DFT-r2SCAN gives Ba3AgSi2O8 in C2/m a first-neighbor distance r(Si–O) of 1.60 Å, a first-neighbor distance r(Ag–O) of 2.13 Å and a first-neighbor distance r(Ba–O) of 2.50 Å.